DFT results

1. orthorhombic Au$_6$Pd$_5$Zr in Immm, #71: DFT-r2SCAN unscreened Drude ħω_p 4.00 eV, lowest of the three principal unscreened plasma energies 3.84 eV, −Re(ε)/Im(ε) at a wavelength of 633 nm 0.24, solar absorptivity of the opaque material 38 %, visible light transmittance of a 10 nm film 22 %, energy width ΔE of the hyperbolic window 0.00 eV